r²SCAN predicts that Ti3Pt4Sb4 (space group P-43m) has a volume of the conventional unit cell of 235.5 Å³, a number of atoms in the cell of 11 and a volume per atom of 21.41 Å³. r²SCAN+rVV10 predicts that RhBi2 (space group C2/m) has a cell volume V of 327.8 Å³ and a number of atoms in the cell of 12.